Q: What does DFT-r2SCAN give for the (131) surface of orthorhombic Al1 Co3 Mn2 (No. 65)?
A: The surface energy σ is 2.42 J/m^2.

Q: What does DFT-r2SCAN give for the (111) surface of cubic Al1 Au2 Zr1 (No. 225)?
A: The surface energy σ is 1.25 J/m^2.

Task: estimate the DFT-r2SCAN result for the (001) surface of monoclinic Bi1 Ca1 Cl6 K1 (No. 4).
Answer: surface energy σ 0.16 J/m^2

Q: What does r2SCAN+rVV10 give for the (010) surface of La6BiS4 (Cmcm)?
A: The surface energy σ is 1.13 J/m^2.